First-principles data

1. Ni₃As (space group Cmcm): r2SCAN meta-GGA conventional cell volume 189.4 Å³, number of formula units Z 4
2. PbCd₄Te₅ (space group C2/m): DFT-LDA unit cell volume 540.0 Å³, number of atoms in the cell 20